| crystal | symmetry | method | refractive index at long wavelengths | electronic permittivity | refractive index at 589 nm | Abbe number | onset of direct absorption at 1 per μm [eV] | calculated onset above band gap [eV] |
|---|---|---|---|---|---|---|---|---|
| Cs2PoBr6 | Fm-3m | r²SCAN+rVV10 shifted to the HSE06 gap | 2.11 | 4.45 | 2.24 | 10 | 3.44 | 0.28 |